With r²SCAN, we obtain for Ti3Cu2Zn in P2/m a magnitude of e²qQ/h at the Zn site of 11.6 MHz and a highest ν_NQR(Zn) of 3.12 MHz. With r²SCAN, we obtain for Al1 Ca1 N3 Si1 in No. 4 a magnitude of e²qQ/h at the Al site of 3.49 MHz, a highest ν_NQR(Al) of 0.928 MHz, an EFG tensor eigenvalue Vzz for Si of -1.87 ×10²¹ V/m² and a Si-site field-gradient asymmetry parameter of 0.38. Calculations on Ga1 S2 Sc6 Te3 in No. 12 with r²SCAN yield a magnitude of e²qQ/h at the S site of 0.951 MHz and a highest ν_NQR(S) of 0.478 MHz. With r²SCAN+rVV10, we obtain for C6H6BrNO2 in No. 14 a magnitude of e²qQ/h at the Br site of 54.0 MHz and a highest ν_NQR(Br) of 27.7 MHz. With r²SCAN, we obtain for Ca2Au7Ge in P-4m2 a magnitude of e²qQ/h at the Ge site of 26.9 MHz and a highest ν_NQR(Ge) of 4.48 MHz. Calculations on Na2TiSi4O11 in I4/m with r²SCAN yield a magnitude of e²qQ/h at the Ti site of 28.6 MHz, a highest ν_NQR(Ti) of 6.12 MHz, an EFG tensor eigenvalue Vzz for Si of -2.82 ×10²¹ V/m² and a Si-site field-gradient asymmetry parameter of 0.31. With r²SCAN, we obtain for the lanthanum tantalum oxide LaTa2O6 in No. 12 a magnitude of e²qQ/h at the Ta site of 1185 MHz and a highest ν_NQR(Ta) of 242 MHz. With r²SCAN, we obtain for the sodium manganese chromium selenide Na3MnCr3Se8 in No. 166 a magnitude of e²qQ/h at the Mn site of 6.89 MHz, a highest ν_NQR(Mn) of 2.07 MHz, an EFG tensor eigenvalue Vzz for Cr of 0.83 ×10²¹ V/m², a Cr-site field-gradient asymmetry parameter of 0.02, a magnitude of e²qQ/h at the Cr site of 2.99 MHz and a highest ν_NQR(Cr) of 1.50 MHz. Calculations on Mn1 Na2 O8 S2 in No. 15 with r²SCAN+U yield a magnitude of e²qQ/h at the Mn site of 31.6 MHz, a highest ν_NQR(Mn) of 9.47 MHz, an EFG tensor eigenvalue Vzz for S of -0.51 ×10²¹ V/m², a S-site field-gradient asymmetry parameter of 0.28, a magnitude of e²qQ/h at the S site of 0.849 MHz and a highest ν_NQR(S) of 0.430 MHz. Calculations on Zr2Ti5Co2Zn in P4/mbm with r²SCAN yield a magnitude of e²qQ/h at the Co site of 73.4 MHz, a highest ν_NQR(Co) of 15.6 MHz, an EFG tensor eigenvalue Vzz for Zn of -0.82 ×10²¹ V/m², a Zn-site field-gradient asymmetry parameter of 0.00, a magnitude of e²qQ/h at the Zn site of 2.42 MHz and a highest ν_NQR(Zn) of 0.725 MHz. Calculations on the manganese scandium sulfide MnSc2S4 in No. 12 with r²SCAN yield a magnitude of e²qQ/h at the Sc site of 1.86 MHz and a highest ν_NQR(Sc) of 0.398 MHz. Calculations on the strontium cerium tantalum oxide Sr2CeTaO6 in No. 14 with r²SCAN+U yield a magnitude of e²qQ/h at the Ta site of 374 MHz and a highest ν_NQR(Ta) of 75.7 MHz. With r²SCAN, we obtain for the hafnium titanium gold nitride HfTi2AuN in No. 123 a magnitude of e²qQ/h at the Ti site of 45.8 MHz, a highest ν_NQR(Ti) of 9.81 MHz, an EFG tensor eigenvalue Vzz for N of 0.67 ×10²¹ V/m², a N-site field-gradient asymmetry parameter of 0.00, a magnitude of e²qQ/h at the N site of 0.334 MHz and a highest ν_NQR(N) of 0.250 MHz. Calculations on Ba2Ir2As2N in P-1 with r²SCAN yield a magnitude of e²qQ/h at the As site of 46.8 MHz, a highest ν_NQR(As) of 24.5 MHz, an EFG tensor eigenvalue Vzz for N of 1.22 ×10²¹ V/m², a N-site field-gradient asymmetry parameter of 0.99, a magnitude of e²qQ/h at the N site of 0.601 MHz and a highest ν_NQR(N) of 0.599 MHz. With r²SCAN, we obtain for Ca12Pd6Sn in Im-3 a magnitude of e²qQ/h at the Pd site of 88.9 MHz, a highest ν_NQR(Pd) of 25.3 MHz and an EFG tensor eigenvalue Vzz for Sn of 0.00 ×10²¹ V/m². Calculations on the rubidium mercury oxide Rb2HgO2 in No. 139 with r²SCAN yield a magnitude of e²qQ/h at the O site of 8.76 MHz and a highest ν_NQR(O) of 2.63 MHz.